Zr4SnSe10, Sc substituting for Zr (site 1 of 2) in a sheet, 25% Sc
functional: mBEEF
remark: doubtful
work function: 6.6 eV

V₁₂CrSi₃(010) surface (space group Pmmm), terminated by 2 V, with V₄CrSi beneath
functional: r²SCAN
work function: 3.6 eV

Ca₄PdGa₃(100) surface (space group Pmm2), Ca₂PdGa-terminated, with Ca₂Ga₂ beneath
functional: r²SCAN
work function: 2.9 eV